DFT results

r2SCAN+rVV10 run on Ag2CdSiS4 in I-42m finished: total spin moment = 0.00 μB per formula unit
DFT-PBEsol run on tetragonal Au2GdSi2 in I4/mmm, No. 139 (remark: other calculations of this phase find no net moment) finished: total spin moment = 6.92 μB per formula unit
DFT (r2SCAN) run on orthorhombic IrMnZr in Imma, No. 74 finished: total spin moment = 0.00 μB per formula unit
DFT (r2SCAN) run on orthorhombic AlMnNa2F7 in Imma, No. 74 finished: total spin moment = 0.00 μB per formula unit